{"formula": "Cu1 O8 P2 Zn2", "sg": "P-1", "xc": "vdW-DF-C09", "remark": "other calculations of this phase find no net moment", "net moment [μB/formula unit]": 1.00}
{"formula": "Cs2Mn3S4", "sg": "C222", "xc": "r²SCAN", "net moment [μB/formula unit]": 5.00}
{"formula": "As1 B1 Cr1 Fe2", "sg": "Cmcm", "xc": "PBE", "remark": "another spin order may be lower", "net moment [μB/formula unit]": 5.78}
{"formula": "Pt7Ni2 intermetallic", "sg": "P-31m", "xc": "r²SCAN", "remark": "other calculations of this phase find no net moment", "net moment [μB/formula unit]": 4.29}
{"formula": "Mg6Cu2In intermetallic", "sg": "Immm", "xc": "LDA", "net moment [μB/formula unit]": 0.00}
{"formula": "YZn2", "sg": "Imma", "xc": "r²SCAN", "net moment [μB/formula unit]": 0.00}
{"formula": "lanthanum magnesium cobalt germanide LaMgCoGe2", "sg": "I-4m2", "xc": "r²SCAN", "net moment [μB/formula unit]": 0.00}
{"formula": "BaEu2Cu6Al3 intermetallic", "sg": "C2/m", "xc": "r²SCAN", "remark": "another spin order may be lower", "net moment [μB/formula unit]": 14.65}